Computed values

SrMoₓFe₁₋ₓO₃ (x = 0.25) (space group P4/mmm, No. 123), random substitutional alloy; r2SCAN+U; mean sizes of spin moments in atomic spheres (Fe): 3.69 μB